Compound, System, Functional, Remark, Result
"TiN(111)//GaN(10-10) interface, Si on Ga site", 0.76×10¹⁴ per cm², r2SCAN, another sort of site lies lower; the reference site may not be converged; an idealized interface; this method failed its lab check on Si and Ge, E(solute at interface) − E(solute in bulk GaN) -1.62 eV
C_Si substitutional impurity at the ScSi(010)∥Si(001) interface, 1.69×10¹⁴ per cm², HSE06, another sort of site lies lower; a lone dopant may differ; an idealized interface; the same calculation in r2SCAN failed its lab check, interfacial segregation energy (Si bulk reference) -0.56 eV; E(solute at interface) − E(solute in bulk ScSi) -1.41 eV; solute partitioning energy from silicon into ScSi 0.85 eV
Pt substituting for Ti at the TiSi(010)/Si(110) interface, 0.8×10¹⁴ per cm², r2SCAN, another sort of site lies lower; a nearly equal site gives another shift; the contact is strongly strained; an idealized interface; this method failed its lab check, E(solute at interface) − E(solute in bulk TiSi) -0.97 eV